DFT (r2SCAN) predicts that Ti$_{5}$RuZn$_{4}$ (space group P4/mmm, #123) has a 11 component of the elastic stiffness tensor in Voigt notation of 208 GPa, a 12 component of the elastic stiffness tensor in Voigt notation of 113 GPa, a 13 component of the elastic stiffness tensor in Voigt notation of 107 GPa, a 44 component of the elastic stiffness tensor in Voigt notation of 96.5 GPa and a 66 component of the elastic stiffness tensor in Voigt notation of 105 GPa.

r2SCAN+rVV10 predicts that C14H11N5 (space group P-1) has a slope of E$_{g}$ versus pressure of -122 meV/GPa, a theoretical V(dE_g/dV) of 1.53 eV, a theoretical a$_{V}$ (lowest direct gap) of 1.35 eV and a bulk modulus B of 12.6 GPa.

DFT (r2SCAN) predicts that Mg4P6N12S (space group I-43m) has a Pugh's ratio B/G of 1.96, a speed of longitudinal sound waves of 9.55 km s⁻¹, a S-wave velocity V$_{S}$ of 5.27 km s⁻¹, an average acoustic velocity of 5.87 km s⁻¹, a Debye temperature of 755 K and a κ$_{L}$,min of 2.1 W/mK.

vdW-DF-cx gives Ta$_{2}$FeCoPt$_{4}$ (space group Cmmm, #65) (remark: doubtful: it includes the strain energy of another functional's geometry) a formation energy of -0.57 eV/atom.

hybrid DFT (HSE06) predicts that AuSc$_{5}$Se$_{4}$ (space group I4/m, #87) has a theoretical electronic band gap of 0.00 eV.

DD-RSH-CAM with spin-orbit coupling predicts that MgGa2SiP4 (space group I-42m) has a theoretical electronic band gap of 2.27 eV.

r2SCAN shifted to the HSE06 gap predicts that Mg2UO2(PO4)2 (space group C2/m) has a threshold energy for direct absorption of 1 per micrometer of 4.17 eV, a theoretical energy difference ΔE (absorption onset minus band gap) of 0.32 eV, a threshold energy for direct absorption of 10 per micrometer of 4.63 eV, a coefficient of direct absorption for 589 nm light of 0.00 per μm and an ideal solar cell efficiency η (thickness L = 0.5 μm, direct absorption) of 0.0 %.

r2SCAN+rVV10 predicts that ZrSn2Se6 (space group P-31c) (remark: doubtful: it includes the strain energy of another functional's geometry) has a formation energy of -0.74 eV/atom.

r2SCAN+rVV10 with HSE06 band edges gives Ge$_\text{Si}$ in Cd$_{2}$GeSiAs$_{4}$ (space group I-4, #82) (growth conditions giving the lowest defect formation energy) a formation energy with the Fermi level at midgap of 0.01 eV.

DFT (r2SCAN) gives Ga on Al's site next to N on O's site in α-Al2O3 (space group R-3c) (remark: Ga_Al–N_O(+4) may not be converged; N_O(+4) may not be converged) an association energy (isolated defects minus complex) for Ga$_\text{Al}^{0}$ + N$_\text{O}^{4+}$ → (Ga$_\text{Al}$-N$_\text{O}$)$^{4+}$ of 0.22 eV.

HSE06 + spin-orbit coupling predicts that holes in CuHg2InS4 (space group Pmn21) has a Seebeck coefficient at 900 K and a carrier concentration of 1e+18 cm⁻³ of 94 uV/K, a Seebeck coefficient at 900 K and a carrier concentration of 1e+19 cm⁻³ of 508 uV/K, a Seebeck coefficient at 900 K and a carrier concentration of 1e+20 cm⁻³ of 327 uV/K and a Seebeck coefficient at 900 K and a carrier concentration of 1e+21 cm⁻³ of 145 uV/K.

r2SCAN shifted to the HSE06 gap predicts that Sr6Ir(CN2)2N3 (space group P21212) has a refractive index n$_{a}$ at 589 nm of 2.86, a refractive index along the b axis at 589 nm of 2.36 and a refractive index n$_{c}$ at 589 nm of 2.93.

r2SCAN + spin-orbit coupling predicts that Ti$_{2}$IrAl (space group F-43m, #216) has a m$_{orb}$(Ir) for M ∥ a of 0.040 μ_B.

DFT-PBEsol predicts that SnSiO$_{4}$ (space group Cmmm, #65) (under biaxial strain of +2% in the (010) plane) has a theoretical lowest direct band-gap energy E$_{dir}$ of 1.628 eV.

DFT (r2SCAN) gives Pd7Cu2 (space group P-31m) an optical dielectric constant (real part, 633 nm) of -14 and an imaginary dielectric function ε$_{2}$(633 nm) of 18.

DFT (r2SCAN) predicts that Ru$_{3}$Si$_{4}$ (space group I4$_{1}$22, #98) has a formation energy of -0.41 eV/atom.